DFT results

| Crystal | Space group | Functional | Result | experimental value |
|---|---|---|---|---|
| Co1 Cr2 Ir1 | #139 | r2SCAN | ΔE_hull 102 meV per atom; E_coh 4.73 eV atom⁻¹; density of states at the Fermi level 1.00 per eV per atom; bare Sommerfeld coefficient 9.44 mJ/(mol K²); crystal density 11.5 g/cm3; ΔH_f (incl. SOC) -0.025 eV atom⁻¹ | - |
| L21 Ni₂MnGa | - | r2SCAN | ΔE_hull 11 meV per atom; E_coh 4.22 eV atom⁻¹; density of states at the Fermi level 0.81 per eV per atom; bare Sommerfeld coefficient 7.68 mJ/(mol K²); crystal density 8.37 g/cm3 | density 8.13 g/cm³ (L21, 293 K, X-ray density from cell 5.827 A, X-ray diffraction) |
| C2 Ga2 Mo1 Nb3 | #156 | r2SCAN | ΔE_hull 40 meV per atom; E_coh 6.22 eV atom⁻¹; density of states at the Fermi level 0.40 per eV per atom; bare Sommerfeld coefficient 7.60 mJ/(mol K²); crystal density 7.91 g/cm3 | - |
| Cu1 Pd9 Sb2 | #123 | r2SCAN | ΔE_hull 36 meV per atom; E_coh 4.11 eV atom⁻¹; density of states at the Fermi level 0.59 per eV per atom; bare Sommerfeld coefficient 16.8 mJ/(mol K²); crystal density 11.26 g/cm3; ΔH_f (incl. SOC) -0.279 eV atom⁻¹ | - |
| LaFe2Ga9 | P6/mmm | r2SCAN | ΔE_hull 69 meV per atom; E_coh 3.46 eV atom⁻¹; density of states at the Fermi level 0.26 per eV per atom; bare Sommerfeld coefficient 7.3 mJ/(mol K²); crystal density 7.08 g/cm3 | - |
| Ni1 P2 V1 | #62 | r2SCAN | ΔE_hull 5 meV per atom; E_coh 4.73 eV atom⁻¹; density of states at the Fermi level 0.32 per eV per atom; bare Sommerfeld coefficient 3.04 mJ/(mol K²); crystal density 5.83 g/cm3 | - |
| Al3 Nb2 Zn3 | #47 | r2SCAN | ΔE_hull 26 meV per atom; E_coh 3.85 eV atom⁻¹; density of states at the Fermi level 0.28 per eV per atom; bare Sommerfeld coefficient 5.36 mJ/(mol K²); crystal density 6.33 g/cm3 | - |
| ScTe3 | P21/m | r²SCAN+rVV10 | ΔE_hull 99 meV per atom; E_coh 3.73 eV atom⁻¹; density of states at the Fermi level 0.29 per eV per atom; bare Sommerfeld coefficient 2.76 mJ/(mol K²); crystal density 5.94 g/cm3; ΔH_f (incl. SOC) -0.803 eV atom⁻¹ | - |
| Ga5 Pd5 Sr2 | #47 | r2SCAN | ΔE_hull 84 meV per atom; E_coh 3.87 eV atom⁻¹; density of states at the Fermi level 0.43 per eV per atom; bare Sommerfeld coefficient 12.2 mJ/(mol K²); crystal density 7.84 g/cm3 | - |
| Chevrel phase EuMo₆S₈ | - | r2SCAN | ΔE_hull 0.0 meV per atom; E_coh 5.03 eV atom⁻¹; density of states at the Fermi level 0.72 per eV per atom; bare Sommerfeld coefficient 25.6 mJ/(mol K²); crystal density 5.78 g/cm3 | - |
| Ba2 F8 Tl1 | #44 | r2SCAN | ΔE_hull 71 meV per atom; E_coh 4.20 eV atom⁻¹; density of states at the Fermi level 0.47 per eV per atom; bare Sommerfeld coefficient 12.1 mJ/(mol K²); crystal density 6.29 g/cm3; ΔH_f (incl. SOC) -2.991 eV atom⁻¹ | - |
| Y3CoGe7 | Amm2 | r2SCAN | ΔE_hull 66 meV per atom; E_coh 4.58 eV atom⁻¹; density of states at the Fermi level 0.32 per eV per atom; bare Sommerfeld coefficient 8.4 mJ/(mol K²); crystal density 6.51 g/cm3 | - |
| Ba1 Co4 Ge6 | #121 | r2SCAN | ΔE_hull 155 meV per atom; E_coh 4.11 eV atom⁻¹; density of states at the Fermi level 0.40 per eV per atom; bare Sommerfeld coefficient 10.4 mJ/(mol K²); crystal density 7.60 g/cm3 | - |
| As2 Mg1 Pd6 | #12 | r2SCAN | ΔE_hull 110 meV per atom; E_coh 3.94 eV atom⁻¹; density of states at the Fermi level 0.43 per eV per atom; bare Sommerfeld coefficient 9.18 mJ/(mol K²); crystal density 9.76 g/cm3 | - |
| Ag1 Mg4 Pd2 Pt1 | #166 | r2SCAN | ΔE_hull 13 meV per atom; E_coh 3.59 eV atom⁻¹; density of states at the Fermi level 0.31 per eV per atom; bare Sommerfeld coefficient 5.92 mJ/(mol K²); crystal density 7.86 g/cm3; ΔH_f (incl. SOC) -0.623 eV atom⁻¹ | - |
| N2 Pd1 Rh1 Sr2 | #47 | r2SCAN | ΔE_hull 30 meV per atom; E_coh 4.41 eV atom⁻¹; density of states at the Fermi level 0.36 per eV per atom; bare Sommerfeld coefficient 5.16 mJ/(mol K²); crystal density 6.15 g/cm3 | - |
| Mg3 Ru1 Sc4 | #123 | r2SCAN | ΔE_hull 8 meV per atom; E_coh 3.67 eV atom⁻¹; density of states at the Fermi level 0.54 per eV per atom; bare Sommerfeld coefficient 10.24 mJ/(mol K²); crystal density 3.37 g/cm3 | - |
| Hf1 Li2 Pd2 | #139 | r2SCAN | ΔE_hull 0.0 meV per atom; E_coh 4.08 eV atom⁻¹; density of states at the Fermi level 0.44 per eV per atom; bare Sommerfeld coefficient 5.20 mJ/(mol K²); crystal density 8.31 g/cm3; ΔH_f (incl. SOC) -0.535 eV atom⁻¹ | - |
| Au8 Zr1 | #139 | r2SCAN | ΔE_hull 75 meV per atom; E_coh 3.86 eV atom⁻¹; density of states at the Fermi level 0.47 per eV per atom; bare Sommerfeld coefficient 9.99 mJ/(mol K²); crystal density 17.07 g/cm3; ΔH_f (incl. SOC) -0.193 eV atom⁻¹ | - |
| Ga1 Rh5 Sn2 | #55 | r2SCAN | ΔE_hull 6 meV per atom; E_coh 5.03 eV atom⁻¹; density of states at the Fermi level 0.69 per eV per atom; bare Sommerfeld coefficient 12.96 mJ/(mol K²); crystal density 11.22 g/cm3; ΔH_f (incl. SOC) -0.452 eV atom⁻¹ | - |
| HfRhSn | P-62c | r2SCAN | ΔE_hull 0.0 meV per atom; E_coh 5.79 eV atom⁻¹; density of states at the Fermi level 0.38 per eV per atom; bare Sommerfeld coefficient 2.70 mJ/(mol K²); crystal density 11.88 g/cm3; ΔH_f (incl. SOC) -0.772 eV atom⁻¹ | - |
| Fe5 Se4 | #87 | r2SCAN | ΔE_hull 100 meV per atom; E_coh 3.98 eV atom⁻¹; density of states at the Fermi level 0.38 per eV per atom; bare Sommerfeld coefficient 8.10 mJ/(mol K²); crystal density 6.44 g/cm3 | - |
| Cr1 Fe3 Ni12 | #123 | r2SCAN | ΔE_hull 7 meV per atom; E_coh 4.67 eV atom⁻¹; density of states at the Fermi level 0.70 per eV per atom; bare Sommerfeld coefficient 26.2 mJ/(mol K²); crystal density 8.78 g/cm3 | - |
| As4 Pd4 Sr3 | #71 | r2SCAN | ΔE_hull 19 meV per atom; E_coh 4.00 eV atom⁻¹; density of states at the Fermi level 0.49 per eV per atom; bare Sommerfeld coefficient 12.8 mJ/(mol K²); crystal density 6.85 g/cm3 | - |
| La2MgCoAl | P4/mmm | r2SCAN | ΔE_hull 129 meV per atom; E_coh 3.72 eV atom⁻¹; density of states at the Fermi level 0.86 per eV per atom; bare Sommerfeld coefficient 10.10 mJ/(mol K²); crystal density 4.85 g/cm3 | - |
| In1 Sr5 Zn4 | #123 | r2SCAN | ΔE_hull 51 meV per atom; E_coh 1.96 eV atom⁻¹; density of states at the Fermi level 0.67 per eV per atom; bare Sommerfeld coefficient 15.8 mJ/(mol K²); crystal density 4.49 g/cm3 | - |
| Cl1 Hg2 In1 | #63 | r²SCAN+rVV10 | ΔE_hull 27 meV per atom; E_coh 1.84 eV atom⁻¹; density of states at the Fermi level 0.13 per eV per atom; bare Sommerfeld coefficient 1.20 mJ/(mol K²); crystal density 8.57 g/cm3; ΔH_f (incl. SOC) -0.468 eV atom⁻¹ | - |
| Au1 Nb1 Pt1 Ta1 | #99 | r2SCAN | ΔE_hull 73 meV per atom; E_coh 6.25 eV atom⁻¹; density of states at the Fermi level 1.03 per eV per atom; bare Sommerfeld coefficient 9.68 mJ/(mol K²); crystal density 16.08 g/cm3; ΔH_f (incl. SOC) -0.389 eV atom⁻¹ | - |
| Ge2 Rh2 Sr1 | #139 | r2SCAN | ΔE_hull 0.0 meV per atom; E_coh 4.94 eV atom⁻¹; density of states at the Fermi level 0.27 per eV per atom; bare Sommerfeld coefficient 3.15 mJ/(mol K²); crystal density 7.64 g/cm3 | - |
| Fe1 Pt2 Rh9 | #123 | r2SCAN | ΔE_hull 43 meV per atom; E_coh 5.46 eV atom⁻¹; density of states at the Fermi level 1.24 per eV per atom; bare Sommerfeld coefficient 35.2 mJ/(mol K²); crystal density 13.66 g/cm3; ΔH_f (incl. SOC) -0.051 eV atom⁻¹ | - |
| Mo1 Ru1 Ta1 Ti1 | #99 | r2SCAN | ΔE_hull 91 meV per atom; E_coh 6.57 eV atom⁻¹; density of states at the Fermi level 0.76 per eV per atom; bare Sommerfeld coefficient 7.16 mJ/(mol K²); crystal density 11.3 g/cm3; ΔH_f (incl. SOC) -0.431 eV atom⁻¹ | - |
| As2 Ca1 Ta1 | #166 | r2SCAN | ΔE_hull 69 meV per atom; E_coh 4.84 eV atom⁻¹; density of states at the Fermi level 0.49 per eV per atom; bare Sommerfeld coefficient 4.64 mJ/(mol K²); crystal density 7.29 g/cm3; ΔH_f (incl. SOC) -0.890 eV atom⁻¹ | - |